{"formula": "Zr4Zn2O", "sg": "C2/m", "xc": "the RPA on formation and cohesion (on r2SCAN's orbitals)", "cohesive energy E_coh from ACFDT-RPA [eV/atom]": 5.04}
{"formula": "Ca2SnVO6", "sg": "P21/c", "xc": "r2SCAN+U", "largest phonon frequency in the Brillouin zone [cm^-1]": 759, "average phonon frequency [cm^-1]": 346, "first-moment Debye temperature [K]": 663, "widest phononic band gap [cm^-1]": 83, "zero-point vibrational energy [meV/atom]": 64.3, "mass-specific isochoric heat capacity at 298 K [J/g·K]": 0.563}
{"formula": "(NH4)6Tl3Mg8RuF27", "sg": "P1", "case": "(110) facet", "xc": "DFT-r2SCAN", "remark": "may be polar", "surface energy per unit area [J/m2]": 0.85}
{"formula": "Li2Cu3Al", "sg": "P63/mmc", "xc": "DFT-r2SCAN", "modulus of elasticity in shear [GPa]": 32, "tensile modulus [GPa]": 84}
{"formula": "Y2FeNi3Ge4", "sg": "P-4m2", "xc": "DFT-r2SCAN", "remark": "metallic, and in good metals electrons carry most of the heat", "bulk-to-shear modulus ratio": 2.35, "longitudinal speed of sound [km/s]": 5.22, "vt [km/s]": 2.72, "average sound speed v_avg [km/s]": 3.04, "Debye temperature (ΘD) [K]": 360, "minimum lattice thermal conductivity κ_min [W/(m·K)]": 0.93}
{"formula": "Ta4Zn3", "sg": "P6/mmm", "case": "(10-10) facet, terminated by Ta over 2 Zn and, on the other side, terminated by Ta2Zn over Ta", "xc": "DFT-r2SCAN", "average surface formation energy [J/m2]": 2.59, "average of the principal surface stresses (mean of both faces, tension positive) [N/m]": 1.6}
{"formula": "CuGaSeS", "sg": "I212121", "case": "Si on Ga's site, in the growth that favours it most", "xc": "r2SCAN with HSE06 band edges", "formation energy E_f of the defect with charge +1 for a Fermi level at the top of the valence band [eV]": -0.20, "formation energy E_f of the defect with charge 0 for a Fermi level at the top of the valence band [eV]": 1.53, "formation energy E_f of the defect with charge -1 for a Fermi level at the top of the valence band [eV]": 3.49}
{"formula": "GaPbIO6", "sg": "P312", "xc": "MACE-MPA-0 (machine-learned potential)", "formation energy per atom [eV/atom]": -1.17}
{"formula": "Eu(NO3)3", "sg": "P21/c", "xc": "r2SCAN+rVV10", "elastic stiffness C11 [GPa]": 41.6, "elastic stiffness C12 [GPa]": 16.1, "elastic stiffness C13 [GPa]": 11.7, "elastic stiffness C22 [GPa]": 77.7, "elastic stiffness C23 [GPa]": 7.3, "elastic stiffness C33 [GPa]": 38.6}
{"formula": "Ag4SiP8", "sg": "I41/a", "xc": "DFT-r2SCAN", "occupation n_4d per Ag atom": 9.8, "band center ε_4d − E_VBM of occupied Ag states [eV]": -4.29, "occupation n_3p per Si atom": 2.5, "band center ε_3p − E_VBM of occupied Si states [eV]": -5.53, "occupation n_3p per P atom": 3.6, "band center ε_3p − E_VBM of occupied P states [eV]": -4.14}
{"formula": "Lu6UO12", "sg": "R-3", "case": "at 600 K", "xc": "DFT-r2SCAN", "cubic anharmonicity of the forces at classical thermal amplitudes as a percentage of the harmonic term": 19, "percentage of the inverse lifetime of heat-carrying phonons due to four-phonon collisions": 22, "off-diagonal contribution to lattice thermal conductivity in percent": 24}
{"formula": "Ba3SrB24", "sg": "P4/mmm", "xc": "DFT-r2SCAN", "bulk modulus K [GPa]": 151}
{"formula": "KLi3Ni4F12", "sg": "Im-3", "xc": "r2SCAN+U", "mean atomic volume [A^3/atom]": 10.7}
{"formula": "Mg4In10Ga", "sg": "I4/m", "xc": "DFT-r2SCAN", "imaginary dielectric function ε2 (interband only) at 0.5 eV": 162, "imaginary dielectric function ε2 (interband only) at 0.75 eV": 110, "imaginary dielectric function ε2 (interband only) at 1 eV": 68, "imaginary dielectric function ε2 (interband only) at 1.25 eV": 42, "imaginary dielectric function ε2 (interband only) at 1.5 eV": 27, "imaginary dielectric function ε2 (interband only) at 2 eV": 15}
{"formula": "paramontroseite VO2", "sg": "Pnma", "case": "+2.4% biaxial strain in the (010) plane", "xc": "PBEsol+DMFT", "largest long-lived d-shell local moment in the paramagnetic state [Bohr magnetons]": 0.721, "largest unscreened (instantaneous) d-shell local moment [Bohr magnetons]": 1.589, "effective mass enhancement": 2.157}
{"formula": "ZnSeO4", "sg": "Pmn21", "xc": "DFT-r2SCAN", "formation energy per atom [eV/atom]": -1.00, "measured": "ZnSeO4 (phase not stated): formation enthalpy -664.73 kJ/mol (298.15 K, solution calorimetry)"}